PBEsol run on Be2SnZn2S5 [Imm2] finished: volume = 18.5 Å³ per atom
r2SCAN run on Ba2PrRuO6 [C2/m] finished: largest spin moment within a sphere without 4f moments = 1.60 μB
r2SCAN run on SrGaH4I [C2/m] finished: electron mass (along b) = 0.58 m_e, electron mass (at 28° from the normal to the ab plane) = 0.63 m_e, electron mass (at 2° from [10−1]) = 1.9 m_e
HSE06 run on Rh2Ni3 [Immm], -1% biaxial strain in the (100) plane finished: magnetic moment = 1.07 μB per atom
r²SCAN+SOC run on Hf4Ti2CN5 [P1], neutral Hf-site vacancy (VHf) (site 2 of 4), 24 atoms per supercell, pure elements as reference (remark: doubtful: it includes the strain energy of another functional's geometry) finished: formation energy = 2.94 eV
PBEsol run on SrLi2SiSSe3 [Cm] finished: volume = 22.1 Å³ per atom
r2SCAN run on double perovskite Nd2MgIrO6 finished: mean on site force constant (Nd) = 192 N/m, mean on site force constant (Mg) = 183 N/m, mean on site force constant (Ir) = 621 N/m, mean on site force constant (O) = 188 N/m
r2SCAN run on zinc diarsenide [I4122] finished: nearest neighbours (As–As) = 2.43 Å, nearest neighbours (Zn–As) = 2.55 Å
r2SCAN run on Ga1.25B0.75Se3 [Cc], random alloy finished: mean nearest neighbour distances (Ga–Se) = 2.42 Å, mean nearest neighbour distances (B–Se) = 2.11 Å
r2SCAN run on LaNiAgGe2 [I-4m2] (remark: metallic, and in good metals electrons carry most of the heat) finished: bulk over shear modulus = 2.14, longitudinal sound speed = 4.61 km/s, transverse sound speed = 2.47 km/s, mean sound speed = 2.76 km/s, Debye temperature = 308 K, minimum lattice thermal conductivity = 0.74 W/(m K)
r²SCAN+rVV10 run on InBi2 [P6/mmm] finished: states at Fermi level with spin-orbit coupling = 0.53 per eV per atom
r2SCAN run on BaRuGe2 [P21/m] (remark: elastically unstable) finished: density = 7.06 g/cm³